Within Boltzmann equation in r2SCAN, with S's mass set to 79, LiLuTeS (P3m1, no. 156) (temperature: 300, mass of: S, mass: 79.0) is found to have a mean lattice thermal conductivity at 300 K by the Boltzmann equation in r2SCAN, with one element's mass changed of 7.56 W/(m K), a lattice thermal conductivity in its best direction at 300 K by the Boltzmann equation in r2SCAN, with one element's mass changed of 9.13 W/(m K), a lattice thermal conductivity in its worst direction at 300 K by the Boltzmann equation in r2SCAN, with one element's mass changed of 4.41 W/(m K), a ratio of the best direction's lattice thermal conductivity to the worst's at 300 K by the Boltzmann equation in r2SCAN, with one element's mass changed of 2.07, a mean lattice thermal conductivity with one isotope of each element at 300 K by the Boltzmann equation in r2SCAN, with one element's mass changed of 7.65 W/(m K) and a mean width of the phonons, as a share of their frequency, at 300 K by the Boltzmann equation in r2SCAN, with one element's mass changed of 1.27 %.

119Sn Mössbauer spectroscopy of Ba-Pd-Zn-Sn compound Ba2Pd4ZnSn3 (P-4m2, no. 115) was studied in DFT (r2SCAN), where its mean isomer shift against CaSnO3 or SnO2 equals 1.91 mm/s.